Compound & Space group & Theory & Result \\
\hline
K$_2$SrCu & R-3m & DFT-PBEsol & cell volume V (hexagonal axes, 24 atoms) 1140 Å³ \\
MnV$_2$F$_{12}$ & P2$_1$ & r2SCAN+U+rVV10 & cell volume V (30 atoms) 369.3 Å³ \\
ordered Be$_2$Zn$_3$Se$_{0.5}$S$_{1.5}$Te$_3$ & Pm & PET-MAD-S 1.6 (machine-learned potential) & cell volume V (20 atoms) 457.6 Å³; volume per atom 22.88 Å³ \\
AgCu$_3$ & P4/nmm & DFT (r2SCAN) & cell volume V (Z = 2) 103.7 Å³ \\
Zn$_3$GaAl & P6$_3$mc & PET-OMat-S (machine-learned potential) & cell volume V 161.7 Å³; number of atoms in the cell 10 \\
BaAg2SiSe4 & I222 & r2SCAN+rVV10 & cell volume V (Z = 2) 412.3 Å³; volume per atom 25.77 Å³ \\
Ag$_2$SiF$_7$ & C2/c & r2SCAN+rVV10 & cell volume V 479.6 Å³; number of atoms in the cell 40; volume per atom 11.99 Å³ \\
Ag5SbS4 & C2/m & DFT (r2SCAN) & cell volume V (Z = 2) 402.7 Å³; volume per atom 20.13 Å³ \\
Sr$_2$O(O$_2$) & I4$_1$/amd & hybrid DFT (HSE06) & cell volume V 305.6 Å³; number of formula units Z 4 \\
bismuth iridium oxide (BiIr2O6) & P-31m & DFT (r2SCAN) & cell volume V 115.6 Å³; number of atoms in the cell 9 \\
GaAlBAs$_3$ & P3m1 & DFT (LDA) & cell volume V (Z = 1) 117.1 Å³ \\
Co$_2$Ti$_3$Ge$_4$ & C2/m & DFT-PBEsol & cell volume V 258.2 Å³; number of atoms in the cell 18; volume per atom 14.35 Å³ \\
La4Au3Ge & Pmm2 & DFT (r2SCAN) & cell volume V 222.6 Å³; number of atoms in the cell 8; volume per atom 27.83 Å³ \\
In$_5$N$_2$As$_2$Sb & R3m & SOGGA & cell volume V (hexagonal axes) 702.8 Å³; number of atoms in the cell 30 \\
Co3Ni3Ge2Si4 & Pm & DFT (r2SCAN) & cell volume V 140.2 Å³; number of formula units Z 1 \\
Sr$_2$HgO$_2$Cl$_2$ & C2/m & DFT (LDA) & cell volume V 286.2 Å³; number of formula units Z 2; volume per atom 20.44 Å³ \\